crystal  space group  method  result
Sr₆Ni₂RuO₁₂  C2/m, No. 12  r2SCAN+U  saturation magnetisation μ_0M_s 0.17 T; spin polarisation at the Fermi level 100 %
EuMoO₄F  P2₁/c, No. 14  r2SCAN  saturation magnetisation μ_0M_s 0.68 T